{"compound": "AlGaN2", "space_group": "Pmn2_1", "method": "HSE06+BSE", "refractive index at 589 nm with excitons": 2.305}